revPBE predicts that K₂Mo₃O₁₀ (dipotassium trimolybdate) (space group C2/c) (remark: it relaxed far from the starting structure) has a unit cell volume of 1171 Å³, a number of formula units Z of 4 and a volume per atom of 19.51 Å³. PET-OMat-S (machine-learned potential) gives LiCu₆Cd (space group P4/mmm) a unit cell volume (8 atoms) of 103.7 Å³. PET-OMat-S (machine-learned potential) predicts that Hg₂Mg₂Se₃Te (space group P4̄m2) has a unit cell volume of 241.9 Å³ and a number of formula units Z of 1. PET-OMat-S (machine-learned potential) predicts that niobium indium carbide MAX phase (space group P6₃/mmc) has a unit cell volume (Z = 2) of 128.9 Å³. rev-vdW-DF2 gives Mg₂BeBr₆ (space group P3̄1m) a unit cell volume (Z = 1) of 225.6 Å³ and a volume per atom of 25.07 Å³. r2SCAN+D3(BJ) predicts that Mo₂S₃Se (space group P3m1) has a unit cell volume of 110.8 Å³ and a number of formula units Z of 1. PET-OMat-S+D3(BJ) (machine-learned potential) gives ScO2 (space group C2/m) a unit cell volume (12 atoms) of 127.3 Å³. SevenNet-0 (machine-learned potential) gives Ga3As2Sb (space group I-4m2) a unit cell volume (Z = 2) of 307.8 Å³. PET-MAD-S 1.6+D3(BJ) (machine-learned potential) gives MgMoN2 (space group P63/mmc) a unit cell volume (8 atoms) of 75.94 Å³ and a volume per atom of 9.493 Å³. GGA-PBE predicts that SnTiC₂ (space group R3̄m) has a unit cell volume (hexagonal axes) of 145.5 Å³, a number of formula units Z of 3 and a volume per atom of 12.13 Å³. optB88-vdW predicts that hexagonal nickel monoselenide has a unit cell volume of 62.56 Å³, a number of atoms in the cell of 4 and a volume per atom of 15.64 Å³. MACE-MPA-0 (machine-learned potential) predicts that ordered Hg₀.₅Zn₀.₅S₀.₇₅Te₀.₂₅ (space group P3m1) has a unit cell volume (8 atoms) of 204.3 Å³. GGA-PBE gives In₅GaPSbAs₄ (space group Cm) a unit cell volume of 699.0 Å³, a number of atoms in the cell of 24 and a volume per atom of 29.13 Å³. PET-OMat-S (machine-learned potential) gives Ba₃HfSn₂S₉ (space group Cmmm) a unit cell volume of 778.5 Å³ and a number of formula units Z of 2. r2SCAN+D3 predicts that FeI₂ (iron diiodide) (space group P3̄m1) (remark: D3 may have made this false) has a unit cell volume of 94.92 Å³ and a number of atoms in the cell of 3. rev-vdW-DF2 predicts that Ba₂TeF₂ (space group I4/mmm) has a unit cell volume of 265.0 Å³ and a number of atoms in the cell of 10. HSE gives Au4Ag (space group I4/mmm) a unit cell volume of 176.0 Å³, a number of atoms in the cell of 10 and a volume per atom of 17.60 Å³. r2SCAN+rVV10 predicts that Sr2AlO3Cl (space group P4/nmm) has a unit cell volume (Z = 2) of 208.0 Å³. r²SCAN predicts that SnGe₅ (space group Imm2) has a unit cell volume of 296.8 Å³, a number of atoms in the cell of 12 and a volume per atom of 24.73 Å³. r2SCAN+rVV10 gives BaAuBi (space group P63/mmc) a unit cell volume (6 atoms) of 193.4 Å³ and a volume per atom of 32.24 Å³. r²SCAN predicts that ScCo₂Ge₂ (space group I4/mmm) has a unit cell volume (Z = 2) of 145.1 Å³. GGA-PBEsol predicts that InBPAs (space group Pmm2) has a unit cell volume (4 atoms) of 74.79 Å³. r2SCAN+D3 predicts that Mg(OH)2·H2O (space group P1) has a unit cell volume of 113.4 Å³ and a number of formula units Z of 2. r2SCAN+rVV10 predicts that Fr₂TaBr₆ (space group Fm3̄m) has a unit cell volume (36 atoms) of 1262 Å³ and a volume per atom of 35.05 Å³. GGA-PBEsol gives Ta₂Mo₂C₃ (space group R3m) a unit cell volume (hexagonal axes) of 242.2 Å³ and a number of atoms in the cell of 21. PET-MAD-S 1.6 (machine-learned potential) gives LiCuIBr (space group R3m) a unit cell volume (hexagonal axes, 12 atoms) of 316.2 Å³. PET-MAD-S 1.6 (machine-learned potential) predicts that KIrS2 (space group P-3m1) has a unit cell volume of 81.21 Å³, a number of formula units Z of 1 and a volume per atom of 20.30 Å³. PET-OMat-S (machine-learned potential) predicts that FePt₉Cu₂ (space group P4/mmm) has a unit cell volume of 177.0 Å³ and a number of formula units Z of 1. HSE predicts that Cu2ZnSnTe2Se2 (space group C2) has a unit cell volume (16 atoms) of 417.9 Å³. GGA-PBEsol predicts that LiGaTe2 (space group I4/mcm) has a unit cell volume of 408.0 Å³ and a number of atoms in the cell of 16. r2SCAN+D3(BJ) predicts that Zr₂Pt₃SSe₉ (space group Cm) has a unit cell volume of 677.5 Å³ and a number of formula units Z of 2. PBE+D3(BJ) predicts that HfTiTe4 (space group C2/m) has a unit cell volume of 322.7 Å³ and a number of atoms in the cell of 12.